Simulation summary

Sn2Tl2KBr7 (Imm2, orthorhombic); r²SCAN+rVV10; electron density of states mass: 2.3 m_e; effective density of conduction states at 300 K: 8.6e+19 per cm³; distance to the next conduction band: 0.00 eV; hole mass: 0.39 m_e; hole density of states mass: 3.5 m_e; effective density of valence states at 300 K: 1.6e+20 per cm³
sodium hydrazinidoborane (P2_1/c, monoclinic), p-type carriers; r²SCAN with spin–orbit coupling (remark: The holes are so heavy that they may hop rather than move in bands, which the calculation assumes); Seebeck coefficient at 900 K (doping 1e+18 per cm³): 819 μV/K; Seebeck coefficient at 900 K (doping 1e+19 per cm³): 620 μV/K; Seebeck coefficient at 900 K (doping 1e+20 per cm³): 421 μV/K; Seebeck coefficient at 900 K (doping 1e+21 per cm³): 218 μV/K
LaSr2LiTe4 (P2/m, monoclinic); r²SCAN+rVV10; electron density of states mass: 0.67 m_e; effective density of conduction states at 300 K: 1.4e+19 per cm³; distance to the next conduction band: 1.28 eV; hole mass: 0.89 m_e; hole density of states mass: 1.2 m_e; effective density of valence states at 300 K: 3.5e+19 per cm³
MgCd4S5 (I-4), Ce on Cd's site; r²SCAN+rVV10 with HSE06 band edges (remark: further charges may be stable); unpaired electrons (charge +2): 0.00; unpaired electrons (charge +1): 1
AlYGe (Cmcm, orthorhombic), (130)-oriented surface; r²SCAN; surface energy: 1.0 J/m²
dicesium trisulfide (Cmc2_1, orthorhombic); r²SCAN+rVV10; hole mass (along c): 4.1 m_e; hole mass (along a): 6.9 m_e; hole mass (along b): 14 m_e
tetrahedral lithium iron dioxide, T/K = 600; r²SCAN+U; frequency below which heat is carried (50%): 76 cm-1; frequency below which heat is carried (90%): 183 cm-1
Bi2AgSe3Cl (P2_1/m, monoclinic), p-type carriers; HSE06 with spin–orbit coupling; Seebeck coefficient at 900 K (doping 1e+18 per cm³): 297 μV/K; Seebeck coefficient at 900 K (doping 1e+19 per cm³): 527 μV/K; Seebeck coefficient at 900 K (doping 1e+20 per cm³): 345 μV/K; Seebeck coefficient at 900 K (doping 1e+21 per cm³): 148 μV/K
Sc4C7 (P2_1/c, monoclinic); r²SCAN; elastic constant (C11): 248 GPa; elastic constant (C12): 84.2 GPa; elastic constant (C13): 55.6 GPa; elastic constant (C22): 355 GPa; elastic constant (C23): 73.4 GPa; elastic constant (C33): 246 GPa
ZnFe2Si (P4/mmm, tetragonal), +4.5% axial strain in the [001] direction; TPSS; density of states within about 0.2 eV of the Fermi level: 0.990 states/eV per atom; mean Fermi velocity: 2.796 10⁵ m/s; spin polarisation near the Fermi level: -55.32 %; largest spin moment on one atom: 1.062 μB
CoGeSi (F-43m, cubic); PBEsol; elastic constant C44: 60.52 GPa; Drude plasma energy (mean over directions): 6.175 eV; resistivity times mean free path, ρλ (mean over directions): 8.724 10⁻¹⁶ Ω m²; Poisson's ratio (Hill average): 0.350; longitudinal speed of sound in a polycrystal: 5.863 km/s; transverse speed of sound in a polycrystal: 2.816 km/s
YbCd2Sb2 (P-3m1), (11-21) surface, ending in Cd over Sb; r²SCAN+rVV10; tensile surface stress averaged over directions: 1.8 N/m